Computed values

When a-Ti–W–Zr–O (27.6 at.% Ti, 2.6 at.% W, 2.3 at.% Zr and 67.5 at.% O) is calculated with r2SCAN+rVV10 (remark: a learned potential made the glass), the vibrational contribution to the entropy at 300 K is 2.12 k_B per atom and the zero-point energy (ZPE) is 74.5 meV per atom.